crystal & symmetry & functional & result \\
\hline
TaTiSi$_{2}$ & R$\bar{3}$m, rhombohedral & PBE & volume of the unit cell (hexagonal axes, Z = 3) 200.2 Å³ \\
KNaB$_{2}$O$_{4}$ & R32, rhombohedral & PBEsol & volume of the unit cell (hexagonal axes, 72 atoms) 916.6 Å³ \\
Cs2AlH3F2 & Amm2 & r2SCAN & volume of the unit cell 326.8 Å³; number of atoms in the cell 16; volume per atom 20.42 Å³ \\
La$_{2}$PtAl$_{3}$ & R$\bar{3}$m, rhombohedral & BEEF-vdW & volume of the unit cell (hexagonal axes, Z = 3) 387.1 Å³; volume per atom 21.51 Å³ \\
Al9Pt3Sm & R32 & PBEsol & volume of the unit cell (hexagonal axes, Z = 6) 1367 Å³ \\
HfO$_{2}$ (hafnium dioxide) & P4$_{2}$/nmc, tetragonal & PBE & volume of the unit cell 67.25 Å³; number of atoms in the cell 6 \\
W$_{2}$IrPt & I4/mmm, tetragonal & r2SCAN & volume of the unit cell 120.4 Å³; number of formula units Z 2 \\
AgAu$_{3}$Hg$_{4}$Se$_{4}$ & P$\bar{1}$, triclinic & PET-MAD-S 1.6 (machine-learned potential) & volume of the unit cell (12 atoms) 322.7 Å³ \\